Simulation summary

formula; symmetry; theory; result
Hf2ZrSnS8; P2/m; vdW-DF-C09; unit cell volume (Z = 1) 261.1 Å³
In3AsSb2; Imm2; r²SCAN; unit cell volume (12 atoms) 394.8 Å³